We ran the study of adsorption in HSE06 (starting from r2SCAN's structures) on the (101) face of Ga3IrTb (space group Pnma) and found that its adsorption energy of H by HSE06 is -0.48 eV, its adsorption energy of S by HSE06 is -2.306 eV and its adsorption energy of H less that of S by HSE06 is 1.83 eV.